First-principles data

formula, symmetry, theory, result
half-Heusler TaIrGe, -, DFT (r2SCAN), powder d_eff 22.0 pm/V; largest nonlinear optical coefficient d with fundamental and second harmonic polarised in the same direction 30.1 pm/V; optical refractive index 4.056; Miller δ 0.006 pm/V
Cs2Ag2ZrTe4, #21, DFT (r2SCAN), powder d_eff 7.04 pm/V; largest nonlinear optical coefficient d with fundamental and second harmonic polarised in the same direction 9.62 pm/V; Miller δ 0.068 pm/V
Ba3Ge6O9N4, P3, DFT (r2SCAN), powder d_eff 0.65 pm/V; largest nonlinear optical coefficient d with fundamental and second harmonic polarised in the same direction 0.90 pm/V; Miller δ 0.044 pm/V
SrCaAuSb, #216, DFT (r2SCAN), powder d_eff 85.5 pm/V; largest nonlinear optical coefficient d with fundamental and second harmonic polarised in the same direction 117 pm/V; optical refractive index 4.818; Miller δ 0.008 pm/V
In7GeIrO8, #216, DFT (r2SCAN), powder d_eff 40.7 pm/V; largest nonlinear optical coefficient d with fundamental and second harmonic polarised in the same direction 55.6 pm/V; optical refractive index 2.621; Miller δ 0.201 pm/V
ZnTa2O6, #44, DFT (r2SCAN), powder d_eff 5.62 pm/V; largest nonlinear optical coefficient d with fundamental and second harmonic polarised in the same direction 13.5 pm/V; Miller δ 0.081 pm/V
BaCa2SbAs, #99, DFT (r2SCAN), powder d_eff 21.1 pm/V; largest nonlinear optical coefficient d with fundamental and second harmonic polarised in the same direction 24.4 pm/V; Miller δ 0.149 pm/V
LiC3O3N3H3Cl, #160, DFT (r2SCAN), powder d_eff 1.13 pm/V; largest nonlinear optical coefficient d with fundamental and second harmonic polarised in the same direction 1.65 pm/V; Miller δ 0.289 pm/V